Simulation summary

Crystal  Symmetry  Functional  Remark  Result
In2GaF6  #12  DFT-PBEsol  -  unit cell volume 260.9 Å³; number of formula units Z 2
Zr3C2  #164  DFT (LDA)  -  unit-cell volume 75.15 Å³; number of formula units Z 1
LiMg2P2  #139  DFT (r2SCAN)  -  cell volume V (Z = 2) 198.5 Å³; volume per atom 19.85 Å³
YMo4N5  #51  r2SCAN+rVV10  -  volume of the conventional unit cell 962.4 Å³; number of formula units Z 8
Ag2Zn2Al3  #12  DFT (r2SCAN)  -  unit cell volume (14 atoms) 228.1 Å³
CdMg3SeS3  #25  PET-MAD-S 1.6 (machine-learned potential)  -  cell volume V 193.0 Å³; number of formula units Z 1
NaCuS4O14  #14  DFT (r2SCAN)  -  cell volume (Z = 2) 558.0 Å³; volume per atom 13.95 Å³
HfNbMo2S8  #187  HSE06+D3(BJ)  -  unit cell volume (Z = 1) 215.0 Å³
Pb2TiO4  #139  DFT-PBEsol  -  volume of the unit cell (Z = 2) 193.5 Å³
Hg3ZrTe2Br6  R-3m  r2SCAN+rVV10  -  conventional cell volume (hexagonal axes) 1213 Å³; number of atoms in the cell 36; volume per atom 33.70 Å³
Pt2ZnGa  #123  DFT (r2SCAN)  -  volume of the unit cell (Z = 1) 57.76 Å³; volume per atom 14.44 Å³
Sr2TiSnO6  #123  SevenNet-l3i5 (machine-learned potential)  -  cell volume (10 atoms) 130.7 Å³
ordered Mg0.5Hg0.5Te  #160  r2SCAN+rVV10  -  cell volume (hexagonal axes, 12 atoms) 408.5 Å³; volume per atom 34.04 Å³
WMo  #11  DFT (r2SCAN)  -  unit cell volume 63.12 Å³; number of formula units Z 2
L12 LuPd3  -  DFT (r2SCAN)  -  volume of the unit cell 67.40 Å³; number of formula units Z 1
Ge2Sc3BiSe4Te4  #25  MACE-MPA-0 (machine-learned potential)  -  volume of the unit cell 392.7 Å³; number of formula units Z 1; volume per atom 28.05 Å³
Sc2GaB2  #47  DFT (r2SCAN)  -  cell volume V (Z = 16) 1071 Å³; volume per atom 13.39 Å³
eta-AuSn4  #68  PET-OMAD-S (machine-learned potential)  -  unit cell volume 496.0 Å³; number of formula units Z 4; volume per atom 24.80 Å³
K6F7  #2  r2SCAN+rVV10  -  cell volume 1505 Å³; number of formula units Z 6; volume per atom 19.29 Å³
Ba2AcPt  #129  DFT (r2SCAN)  -  unit cell volume 386.2 Å³; number of formula units Z 2
Nb3C2  #127  PET-OMAD-S (machine-learned potential)  -  unit cell volume 118.1 Å³; number of formula units Z 2
Ta2ZrS2Se4  #156  rev-vdW-DF2  -  cell volume V 204.5 Å³; number of formula units Z 1; volume per atom 22.72 Å³
CuAsTe  Pnma  r2SCANh  -  conventional cell volume (12 atoms) 295.4 Å³
Mg3PN  #167  DFT (r2SCAN)  -  unit cell volume (hexagonal axes, 30 atoms) 431.7 Å³
CdAl3Sb3Te  #160  r2SCAN+rVV10  -  cell volume V (hexagonal axes) 731.3 Å³; number of formula units Z 3
rubidium oxide  #166  DFT-PBE  -  volume of the conventional unit cell (hexagonal axes) 311.0 Å³; number of atoms in the cell 9
Nb6NiCu  Pm-3  DFT-PBEsol  -  volume of the conventional unit cell (8 atoms) 128.5 Å³
TiFeO3  #167  DFT (r2SCAN)  not the ground state  volume of the conventional unit cell (hexagonal axes) 315.6 Å³; number of formula units Z 6
BaCaHf2O6  #123  DFT-PBEsol  -  unit-cell volume 139.0 Å³; number of atoms in the cell 10
NaAlSiO4  #82  WC  -  cell volume V (Z = 2) 190.4 Å³
Ti5Pt4Au  #123  r2SCAN+rVV10  -  cell volume V (10 atoms) 153.7 Å³
HfTiZr2O8  #21  DFT-PBEsol  -  unit cell volume 321.4 Å³; number of formula units Z 2; volume per atom 13.39 Å³